Calculated properties

When BaSrLaTaO6 (space group Cm) is calculated with PBEsol, the unit cell volume is 308.0 Å³ and the number of atoms in the cell is 20. We ran PBEsol on monoclinic Ba₃Au₄In₂ (space group C2/m) and found that its unit cell volume is 502.8 Å³ and its number of atoms in the cell is 18. When trigonal K₈Li₈Pb₇GeF₄₈ (space group P312) is calculated with PBE0, the unit cell volume is 1188 Å³ and the number of atoms in the cell is 72. When tetragonal BaSrTi₂N₄ (space group I-4) is calculated with optB88-vdW, the unit cell volume is 266.8 Å³ and the number of atoms in the cell is 16. We ran TM on tetragonal Al₂BAs₃ (space group I-4m2) and found that its unit cell volume (Z = 2) is 233.1 Å³. When trigonal Ti₃S₂Se₄ (space group P3m1) is calculated with r²SCAN+D3(BJ), the unit cell volume is 187.9 Å³, the number of formula units Z is 1 and the volume per atom is 20.88 Å³. When tetragonal WO₃ (tungstic oxide) (space group P-42₁m) is calculated with PET-OMAD-S (machine-learned potential), the unit cell volume is 222.9 Å³ and the number of formula units Z is 4. When tetragonal W₂InSi₃ (space group P4mm) is calculated with mBEEF, the unit cell volume (6 atoms) is 88.62 Å³ and the volume per atom is 14.77 Å³. We ran vdW-DF-cx on LiNdSi (space group P4/nmm) and found that its unit cell volume (Z = 2) is 126.0 Å³. When LaSmTa2O8 (space group P21) is calculated with r2SCAN, the unit cell volume (24 atoms) is 319.0 Å³. We ran LDA on ilmenite-type magnesium metasilicate and found that its unit cell volume (hexagonal axes) is 256.9 Å³ and its number of formula units Z is 6. We ran PBE on TiIrO4 (space group P21/c) and found that its unit cell volume is 118.6 Å³ and its number of atoms in the cell is 12. When HP3-silicon(IV) sulfide is calculated with PBE, the unit cell volume is 278.3 Å³, the number of atoms in the cell is 12 and the volume per atom is 23.19 Å³. We ran LDA on 9R-barium metagermanate (space group R-3m) and found that its unit cell volume (hexagonal axes, 45 atoms) is 572.3 Å³ and its volume per atom is 12.72 Å³. We ran r2SCAN on cubic KTl₂AlF₆ (space group Fm-3m) and found that its unit cell volume (40 atoms) is 648.4 Å³. We ran r2SCAN on orthorhombic ZrCoGe (space group Cmc2₁) and found that its unit cell volume (Z = 4) is 188.1 Å³. We ran r2SCAN on Cs2ZrI6 (space group Fm-3m) and found that its unit cell volume (36 atoms) is 1655 Å³ and its volume per atom is 45.96 Å³. When tetragonal VCu₂Ni (space group I-4m2) is calculated with PBEsol (remark: doubtful: it relaxed to a cell whose proportions differ from the given one's by over 8%), the unit cell volume is 91.98 Å³ and the number of atoms in the cell is 8. We ran r²SCAN+rVV10 on MnBe2Sb (space group P3m1) and found that its unit cell volume is 1182 Å³ and its number of atoms in the cell is 80. We ran r2SCAN on t-zirconium oxide and found that its unit cell volume (Z = 2) is 67.80 Å³. We ran MACE-MPA-0 (machine-learned potential) on orthorhombic CdPdO₂ (space group Pmna) and found that its unit cell volume (Z = 2) is 116.3 Å³. We ran r²SCAN+D3(BJ) on monoclinic HfZr₂PtSe₈ (space group P2/m) and found that its unit cell volume (Z = 1) is 289.9 Å³. When hexagonal Cd₂SSe (space group P6₃mc) is calculated with PBE, the unit cell volume is 225.1 Å³, the number of atoms in the cell is 8 and the volume per atom is 28.14 Å³. When rhombohedral RbLiTa₂O₆ (space group R32) is calculated with PBEsol, the unit cell volume (hexagonal axes, 30 atoms) is 372.3 Å³.